First-principles data

CaEu₄Br₄F₆ in #139 by r2SCAN+U, with Eu²⁺ and U = 5 eV -> lowest empty 4f level in r2SCAN+U 12.7 eV, position of the highest occupied 4f level (r2SCAN+U) 1.9 eV